First-principles data

[PBEsol] Ti5Te4 in I4/m, tetragonal: conventional cell volume = 371.7 Å³, number of atoms in the cell = 18
[r2SCAN] 6H-perovskite Ru2ZnBa3O9: cell volume V (30 atoms) = 410.4 Å³